Simulation summary

With PBE plus HSE06's difference at one k-point, with HSE06 band edges, we obtain for O in a 4 µm thick Si layer doped to 5 × 10¹⁴ cm⁻³ a first defect level relative to the VBM of 0.838 eV and a conduction band edge minus last level energy of 0.317 eV.